Calculated properties

Within r2SCAN+U, monoclinic BeMnSi2O6 (C2/c, #15) is found to have an avg. Bader vol. (Be) of 1.4 Å3, an avg. Bader vol. (Mn) of 10.7 Å3, an avg. Bader vol. (Si) of 2.8 Å3 and an avg. Bader vol. (O) of 15.1 Å3. Within r2SCAN, NbMoB3 (Cmcm) is found to have an avg. Bader vol. (Nb) of 11.1 Å3, an avg. Bader vol. (Mo) of 12.8 Å3 and an avg. Bader vol. (B) of 8.1 Å3. monoclinic La3Mg2Ge4 (C2/m, #12) was studied in r2SCAN, where its avg. Bader vol. (La) equals 24.6 Å3, its avg. Bader vol. (Mg) equals 6.9 Å3 and its avg. Bader vol. (Ge) equals 33.4 Å3. tetragonal Ra2MnSi2O7 (P-42_1m, #113) was studied in r2SCAN+U, where its avg. Bader vol. (Ra) equals 28.3 Å3, its avg. Bader vol. (Mn) equals 13.3 Å3, its avg. Bader vol. (Si) equals 2.9 Å3 and its avg. Bader vol. (O) equals 17.1 Å3. Within r2SCAN, CeMgSbN (P4/nmm) is found to have an avg. Bader vol. (Ce) of 19.1 Å3, an avg. Bader vol. (Mg) of 6.8 Å3, an avg. Bader vol. (Sb) of 46.1 Å3 and an avg. Bader vol. (N) of 13.9 Å3. Within r2SCAN+rVV10, monoclinic Ca3S2Cl2 (C2/m, #12) is found to have an avg. Bader vol. (Ca) of 13.3 Å3, an avg. Bader vol. (S) of 36.2 Å3 and an avg. Bader vol. (Cl) of 33.5 Å3. Nb6FeRu (I4/mmm) was studied in r2SCAN, where its avg. Bader vol. (Nb) equals 16.4 Å3, its avg. Bader vol. (Fe) equals 15.0 Å3 and its avg. Bader vol. (Ru) equals 20.2 Å3. Within r2SCAN, Sc8C4N (R-3m) is found to have an avg. Bader vol. (Sc) of 13.1 Å3, an avg. Bader vol. (C) of 18.2 Å3 and an avg. Bader vol. (N) of 17.4 Å3. Within r2SCAN, KSrVO4 (Pnma) is found to have an avg. Bader vol. (K) of 18.3 Å3, an avg. Bader vol. (Sr) of 16.9 Å3, an avg. Bader vol. (V) of 7.3 Å3 and an avg. Bader vol. (O) of 16.3 Å3. tetragonal CaIrSn3 (I4mm, #107) was studied in r2SCAN, where its avg. Bader vol. (Ca) equals 16.1 Å3, its avg. Bader vol. (Ir) equals 28.8 Å3 and its avg. Bader vol. (Sn) equals 26.9 Å3. Within r2SCAN, hexagonal Y3Ir2AuIn3 (P-62m, #189) is found to have an avg. Bader vol. (Y) of 15.3 Å3, an avg. Bader vol. (Ir) of 29.3 Å3, an avg. Bader vol. (Au) of 25.9 Å3 and an avg. Bader vol. (In) of 21.7 Å3. triclinic TiNbSbO6 (P-1, #2) was studied in r2SCAN, where its avg. Bader vol. (Ti) equals 7.0 Å3, its avg. Bader vol. (Nb) equals 9.1 Å3, its avg. Bader vol. (Sb) equals 18.1 Å3 and its avg. Bader vol. (O) equals 12.8 Å3. cubic Ba2CeNpO6 (Fm-3m, #225) was studied in r2SCAN+U, where its avg. Bader vol. (Ba) equals 25.6 Å3, its avg. Bader vol. (Ce) equals 15.1 Å3, its avg. Bader vol. (Np) equals 15.8 Å3 and its avg. Bader vol. (O) equals 15.6 Å3. orthorhombic La4GeBiN (Cmcm, #63) was studied in r2SCAN+rVV10, where its avg. Bader vol. (La) equals 25.3 Å3, its avg. Bader vol. (Ge) equals 41.2 Å3, its avg. Bader vol. (Bi) equals 45.8 Å3 and its avg. Bader vol. (N) equals 15.0 Å3. Ag4AuZn2 (Pbam) was studied in r2SCAN, where its avg. Bader vol. (Ag) equals 17.8 Å3, its avg. Bader vol. (Au) equals 21.5 Å3 and its avg. Bader vol. (Zn) equals 12.6 Å3. Within r2SCAN+rVV10, Rb3TlBr4 (I4/mmm) is found to have an avg. Bader vol. (Rb) of 29.2 Å3, an avg. Bader vol. (Tl) of 34.9 Å3 and an avg. Bader vol. (Br) of 46.3 Å3. CuNi3Sn2S8 (Imm2) was studied in r2SCAN, where its avg. Bader vol. (Cu) equals 13.9 Å3, its avg. Bader vol. (Ni) equals 11.3 Å3, its avg. Bader vol. (Sn) equals 14.2 Å3 and its avg. Bader vol. (S) equals 22.3 Å3. orthorhombic Ca6Cu2Ag (Immm, #71) was studied in r2SCAN, where its avg. Bader vol. (Ca) equals 19.6 Å3, its avg. Bader vol. (Cu) equals 38.4 Å3 and its avg. Bader vol. (Ag) equals 56.1 Å3. tetragonal Ca2NiPt3Al4 (P-4m2, #115) was studied in r2SCAN, where its avg. Bader vol. (Ca) equals 13.4 Å3, its avg. Bader vol. (Ni) equals 19.9 Å3, its avg. Bader vol. (Pt) equals 34.9 Å3 and its avg. Bader vol. (Al) equals 7.7 Å3. Pd3PtAu2 (P4/mmm) was studied in r2SCAN, where its avg. Bader vol. (Pd) equals 14.7 Å3, its avg. Bader vol. (Pt) equals 16.4 Å3 and its avg. Bader vol. (Au) equals 17.1 Å3. Within r2SCAN, hexagonal Hf6CoBi2 (P-62m, #189) is found to have an avg. Bader vol. (Hf) of 18.2 Å3, an avg. Bader vol. (Co) of 20.5 Å3 and an avg. Bader vol. (Bi) of 30.6 Å3. monoclinic Zr2Pd2P3 (C2/m, #12) was studied in r2SCAN, where its avg. Bader vol. (Zr) equals 13.6 Å3, its avg. Bader vol. (Pd) equals 17.0 Å3 and its avg. Bader vol. (P) equals 18.8 Å3. rhombohedral lead orthoarsenate (Pb3(AsO4)2) (R-3m, #166) was studied in r2SCAN, where its avg. Bader vol. (Pb) equals 20.2 Å3, its avg. Bader vol. (As) equals 7.5 Å3 and its avg. Bader vol. (O) equals 14.1 Å3. hexagonal Y2Mn12P7 (P-6, #174) was studied in r2SCAN, where its avg. Bader vol. (Y) equals 14.1 Å3, its avg. Bader vol. (Mn) equals 11.5 Å3 and its avg. Bader vol. (P) equals 18.6 Å3. Within r2SCAN, rhombohedral MgGa12Al6 (R-3m, #166) is found to have an avg. Bader vol. (Mg) of 9.3 Å3, an avg. Bader vol. (Ga) of 22.0 Å3 and an avg. Bader vol. (Al) of 12.5 Å3. orthorhombic Te3Se (Cmmm, #65) was studied in r2SCAN+rVV10, where its avg. Bader vol. (Te) equals 30.2 Å3 and its avg. Bader vol. (Se) equals 26.5 Å3. Within r2SCAN, cubic Zr6Co16Ge7 (Fm-3m, #225) is found to have an avg. Bader vol. (Zr) of 14.9 Å3, an avg. Bader vol. (Co) of 12.3 Å3 and an avg. Bader vol. (Ge) of 14.4 Å3. Within r2SCAN+rVV10, rhombohedral CmH2I (R-3m, #166) is found to have a mean atomic basin volume of curium from Bader analysis of 18.8 Å3, an avg. Bader vol. (H) of 7.9 Å3 and an avg. Bader vol. (I) of 39.7 Å3. cubic Rh2Si (Fm-3m, #225) was studied in r2SCAN, where its avg. Bader vol. (Rh) equals 17.2 Å3 and its avg. Bader vol. (Si) equals 8.9 Å3. Within r2SCAN+rVV10, monoclinic Ca2ZnBi2 (P2_1/c, #14) is found to have an avg. Bader vol. (Ca) of 15.6 Å3, an avg. Bader vol. (Zn) of 19.4 Å3 and an avg. Bader vol. (Bi) of 47.8 Å3. orthorhombic Ti3PdPt2In2Al (Amm2, #38) was studied in r2SCAN, where its avg. Bader vol. (Ti) equals 11.0 Å3, its avg. Bader vol. (Pd) equals 22.4 Å3, its avg. Bader vol. (Pt) equals 25.4 Å3, its avg. Bader vol. (In) equals 18.8 Å3 and its avg. Bader vol. (Al) equals 8.1 Å3. triclinic NaLi2CoF6 (P1, #1) was studied in r2SCAN+U, where its avg. Bader vol. (Na) equals 7.7 Å3, its avg. Bader vol. (Li) equals 3.0 Å3, its avg. Bader vol. (Co) equals 7.3 Å3 and its avg. Bader vol. (F) equals 14.4 Å3.